Simulation summary

gallium nitride (GaN), biaxially strained by -0.8% in the (11-20) plane
functional: PBEsol
remark: doubtful
mean in-plane stress, positive in tension: -3.373 GPa